Compound	Space group	Functional	Colour CIELAB (L*)	Colour CIELAB (a*)	Colour CIELAB (b*)	Colour CIELAB (C*)
Mg2Au2Sb	P4/mbm	DFT-r2SCAN	90	0.00	0.00	0.00
LuCo2Ge2	I4/mmm	DFT-r2SCAN	71	4	-2	4
CaMg3Ag2	P6/mmm	DFT-r2SCAN	90	-2	4	4
BaMg2In3	Cmcm	DFT-r2SCAN	85	0.00	0.00	0.00
CaScMg6	P-6m2	DFT-r2SCAN	84	0.00	-1	1
Ti3V2Zn	P4/mmm	DFT-r2SCAN	75	2	-1	3
WRh6Zn5	Cmmm	DFT-r2SCAN	80	-1	-1	1
TiCu3	Pmmn	DFT-r2SCAN	76	2	5	5
TaPd4In	C2/m	DFT-r2SCAN	78	0.00	2	2
Y8CAs3Te3	R-3m	r2SCAN+rVV10	59	-6	-5	8
Sr2Pd4GaAs3	P-4m2	DFT-r2SCAN	80	-6	27	27
ScRh4PdGa2	P4/mmm	DFT-r2SCAN	78	1	0.00	1